Crystal	Symmetry	System	Theory	Result
Ce$_2$PdPt$_2$Sn$_3$Yb	Amm2	-	r2SCAN	energy above the convex hull 0.0 meV atom⁻¹; energy of cohesion 4.96 eV per atom; D(E$_F$) 1.06 per eV per atom; γ$_{band}$ 22.50 mJ/(mol K²); calculated density 10.65 g/cm^3; heat of formation with spin-orbit effects included -1.035 eV per atom
TaWCr$_2$ intermetallic	Fm$\bar{3}$m	-	PET-OMAD-S (machine-learned potential)	minimum optical phonon frequency ω$_{min}$ at the Γ point (imaginary modes negative) 170.8 cm^-1; average linear CTE at 300 K 6.286 ppm/°C; Grüneisen γ(300 K) 1.683; constant-pressure heat capacity at 300 K 92.32 J/(mol K); entropy at 298.15 K 113.44 J/(mol K)
Cr2B3	Cmcm	-	PBEsol+DMFT	Sommerfeld coefficient γ 10.515 mJ/(mol K²)
Cu$_2$Al$_3$	-	-	r2SCAN	relative volume of formation 2.93 %; heat of formation (ΔH$_{form}$) -93.0 kJ/mol; E$_{hull}$ (compound itself excluded from the hull) -0.90 kJ/mol; Young's modulus (Y) 168 GPa; bulk modulus 118 GPa; shear modulus G 67 GPa
SrZn13	Fm-3c	-	r2SCAN	energy above the convex hull 2 meV atom⁻¹; energy of cohesion 1.71 eV per atom; D(E$_F$) 0.15 per eV per atom; γ$_{band}$ 4.9 mJ/(mol K²); calculated density 7.04 g/cm^3
MgFeRh$_4$Ga$_2$ intermetallic	P4/mmm	-	r2SCAN	energy above the convex hull 0.0 meV atom⁻¹; energy of cohesion 4.89 eV per atom; D(E$_F$) 0.15 per eV per atom; γ$_{band}$ 2.88 mJ/(mol K²); calculated density 9.63 g/cm^3
AsCuS	Pmn2$_1$	constrained to the NiAsS lattice	PBEsol+DMFT	Sommerfeld coefficient γ 2.481 mJ/(mol K²)
Rb$_2$Cu$_3$CrF$_{12}$ (rubidium copper chromium fluoride)	C2/m	-	r²SCAN+U	energy above the convex hull 6 meV atom⁻¹; D(E$_F$) 0.20 per eV per atom; γ$_{band}$ 8.5 mJ/(mol K²); calculated density 4.04 g/cm^3